First-principles data

formula	symmetry	theory	remark	result
CaPt2	P63/mmc	DFT-r2SCAN	-	volume of the conventional unit cell 224.9 Å³; number of atoms in the cell 12
AlPtTa	F-43m	DFT-HSE06	-	unit cell volume 218.5 Å³; number of atoms in the cell 12; volume per atom 18.21 Å³
Hg2SeSn2Te3	R-3m	DFT-r2SCAN	-	unit cell volume (hexagonal axes, 24 atoms) 692.7 Å³; volume per atom 28.86 Å³
C12H15ClN2OS	P-1	r2SCAN+rVV10	-	volume of the unit cell (Z = 2) 646.4 Å³
MoN2Nb	P-6m2	MACE-MPA-0 (machine-learned potential)	-	volume of the conventional unit cell 42.14 Å³; number of formula units Z 1
BaHg	R-3m	PET-OMAD-S (machine-learned potential)	-	cell volume (hexagonal axes, Z = 3) 206.1 Å³
C4TaZr3	Pm-3m	DFT-PBEsol	-	conventional cell volume (Z = 1) 97.53 Å³
Ca4SeTe3	Cmmm	WC	-	volume of the conventional unit cell 478.4 Å³; number of formula units Z 2
CrCu2	I4/mmm	DFT-r2SCAN	not the ground state; doubtful	volume of the unit cell 68.26 Å³; number of atoms in the cell 6
BeFH	Cmce	r2SCAN+rVV10	-	unit cell volume 246.5 Å³; number of atoms in the cell 24
Cu7Sn3	C2/m	PET-OMat-S (machine-learned potential)	-	unit cell volume (20 atoms) 305.8 Å³
NiAs-type AlAs	P63/mmc	OFR2	-	volume of the unit cell (Z = 2) 72.03 Å³
CNTaTi	R3m	PET-OMAD-S (machine-learned potential)	-	conventional cell volume (hexagonal axes) 122.4 Å³; number of atoms in the cell 12; volume per atom 10.20 Å³
Cr2Mn4Al3	P-3m1	PET-OMat-S (machine-learned potential)	-	cell volume 107.8 Å³; number of formula units Z 1
Hf4Nb2O13	Ima2	DFT-r2SCAN	-	cell volume 801.0 Å³; number of formula units Z 4; volume per atom 10.54 Å³
WMo2Ge2Si4	C2/m	DFT-PBEsol	-	conventional cell volume (Z = 2) 249.1 Å³
fluorite-type Al2Cu	-	EAM (force field)	-	unit cell volume (12 atoms) 182.1 Å³
SiTiN2	R-3m	SevenNet-l3i5 (machine-learned potential)	-	cell volume (hexagonal axes) 97.93 Å³; number of atoms in the cell 12; volume per atom 8.161 Å³
Rb2Cu2HfS4	C222	PET-MAD-S 1.6 (machine-learned potential)	-	conventional cell volume 435.9 Å³; number of atoms in the cell 18; volume per atom 24.21 Å³
Be2Mg2Te5Zn	R3m	DFT-r2SCAN	-	cell volume (hexagonal axes) 689.4 Å³; number of formula units Z 3
Mg3Sn	Pm-3m	PET-OMAD-S (machine-learned potential)	-	cell volume V (4 atoms) 87.09 Å³
GePt2Si	P21/m	DFT-PBEsol	-	cell volume 126.2 Å³; number of atoms in the cell 8; volume per atom 15.78 Å³
PtTiGa	P63/mmc	DFT-PBEsol	-	unit cell volume (Z = 2) 90.44 Å³; volume per atom 15.07 Å³
CdPPt5	P4/mmm	SCAN	-	unit cell volume (Z = 1) 106.8 Å³
K4Sb2Zn	R-3m	DFT (LDA)	-	unit cell volume (hexagonal axes) 805.2 Å³; number of formula units Z 3
MgTl	R-3m	DFT-r2SCAN	-	conventional cell volume (hexagonal axes, Z = 3) 145.6 Å³
Al3Sr2Zn	R-3m	MACE-MPA-0 (machine-learned potential)	-	unit cell volume (hexagonal axes) 417.8 Å³; number of formula units Z 3
scheelite-type YAsO4	I41/a	PET-MAD-S 1.6 (machine-learned potential)	-	conventional cell volume (Z = 4) 280.1 Å³; volume per atom 11.67 Å³
Al2BNP2	Cm	DFT-r2SCAN	-	cell volume (12 atoms) 166.9 Å³; volume per atom 13.91 Å³
Cu2GaHoO7Sr2	Ima2	DFT-r2SCAN	-	volume of the conventional unit cell (Z = 4) 668.2 Å³; volume per atom 12.85 Å³
Ag4La4O9	Cm	DFT-r2SCAN	-	cell volume 610.0 Å³; number of formula units Z 2; volume per atom 17.94 Å³
B4Ni4Sr	P42/n	DFT-r2SCAN	-	unit cell volume 194.8 Å³; number of formula units Z 2